Simulation summary

WC predicts that InAlTe2 (I4/mcm) has a unit cell volume of 472.9 Å³ and a number of formula units Z of 4.
DFT-PBEsol gives Ca$_2$Ag (No. 140) a unit cell volume (12 atoms) of 356.7 Å³.
DFT (r2SCAN) gives LiGeS (No. 164) a unit cell volume (Z = 2) of 121.2 Å³.
DFT (r2SCAN) gives WMo (Fd-3m) a volume of the conventional unit cell of 252.5 Å³ and a number of atoms in the cell of 16.